Comparing methods with experiment: entropy at 300 K

C40 CrSi2 (P6222): experiment: 58.6 J/(mol K) (standard entropy, 298 K) | calculated: r2SCAN meta-GGA 50.64 J/(K mol CrSi2); PET-OMAD-S (machine-learned potential) 53.73 J/(K mol CrSi2); DFT (PBEsol) 52.14 J/(K mol CrSi2)
NiAs-type CoSb: experiment: 70.7 J/(mol K) (standard entropy, hexagonal, 298 K) | calculated: DFT (PBEsol) 66.02 J/(K mol CoSb); PET-OMAD-S (machine-learned potential) 65.42 J/(K mol CoSb)
zinc-blende BeS: experiment: 34 J/(mol K) (standard entropy, 298 K) | calculated: PET-OMAD-S (machine-learned potential) 30.68 J/(K mol BeS); DFT (PBE) 30.36 J/(K mol BeS); DFT (PBEsol) 30.14 J/(K mol BeS)
LiF (Fm-3m): experiment: 35.6 J/(mol K) (standard entropy, cubic, 298 K); 36 J/(mol K) (standard entropy, cubic) | calculated: DFT (PBE) 37.88 J/(K mol LiF); PET-OMAD-S (machine-learned potential) 35.88 J/(K mol LiF); DFT (PBEsol) 34.98 J/(K mol LiF); DFT-LDA 32.42 J/(K mol LiF)
rutile SnO2 (P42/mnm): experiment: 49.04 J/(mol K) (standard entropy, tetragonal, 298 K) | calculated: r2SCAN meta-GGA 51.9 J/(K mol SnO2); PET-OMAD-S (machine-learned potential) 55.95 J/(K mol SnO2); DFT (PBEsol) 55.2 J/(K mol SnO2)
α-Sn (Fd-3m): experiment: 44.8 J/(mol K) (standard entropy, gray, diamond, 298 K, third-law calorimetry) | calculated: DFT (PBEsol) 44.04 J/(K mol Sn); PET-OMAD-S (machine-learned potential) 45.04 J/(K mol Sn); r2SCAN meta-GGA 42.95 J/(K mol Sn)
antifluorite Li2S (Fm-3m): experiment: 61 J/(mol K) (standard entropy, 298 K); 62.76 J/(mol K) (standard entropy, C1, 298.15 K); 60.7 J/(mol K) (standard entropy, cubic, 298 K); 15 cal/(mol K) (standard entropy, 298 K) | calculated: DFT (PBEsol) 58.86 J/(K mol Li2S); PET-OMAD-S (machine-learned potential) 59.94 J/(K mol Li2S); DFT-LDA 56.67 J/(K mol Li2S); DFT (PBE) 60.84 J/(K mol Li2S)
MoB (I41/amd): experiment: 25.3 J/(mol K) (standard entropy, tetragonal, 298 K) | calculated: DFT (PBEsol) 33.92 J/(K mol MoB); PET-OMAD-S (machine-learned potential) 35.42 J/(K mol MoB)